Simulation summary

compound & space group & theory & CBM effective mass [m_e] \\
\hline
BiAsN & Cm & r2SCAN+rVV10 & 0.32 \\